Crystal & Symmetry & System & Theory & Surface IP [eV] \\
\hline
monoclinic Ca$_2$S$_5$Sb$_2$ (10-1) surface & P2$_1$/c & top layer Ca, then S, from the bulk band edges & HSE06 & 4.62 \\
rhombohedral CsO$_8$Pa$_3$ (0001) surface & R-3m & - & r2SCAN+rVV10 & 3.95 \\
trigonal BaNbO$_6$V (10-10) surface & P3 & top layer a half layer of BaO$_2$, then Nb, from the bulk band edges & HSE06 & 7.46 \\
orthorhombic Ca$_2$O$_4$Pd (010) surface & Pbam & top layer Ca, then O, from the bulk band edges & r2SCAN & 4.48 \\
alpha-trizinc bis(orthophosphate) & - & (11-2) facet, top layer Zn, then ZnO$_2$, from the bulk band edges & HSE06 & 8.61 \\
tetragonal BaPt$_2$S$_3$ (100) surface & P4$_1$2$_1$2 & top layer Pt, then S, from the bulk band edges & HSE06 & 4.95 \\
monoclinic CuNbO$_3$ (11-1) surface & C2/m & - & r2SCAN+U+rVV10 & 5.87 \\
monoclinic bismuth disulfide (001) surface & P2$_1$ & top layer Bi, then S, from the bulk band edges & r2SCAN+rVV10 & 5.11 \\
cubic Au$_3$Sb$_4$Y$_3$ (100) surface & I-43d & top layer YAu, then 2 Sb, from the bulk band edges & r2SCAN & 4.97 \\
BaAu2SiTe4 & I222 & (001) surface, ending in AuTe2 over BaSi, from the bulk band edges & HSE06 & 4.83 \\
monoclinic GeHgSe (010) surface & P2$_1$/m & 5.9 Å thin film & HISS+SOC & 5.00 \\
monoclinic boric oxide (010) surface & Cc & - & r2SCAN & 7.04 \\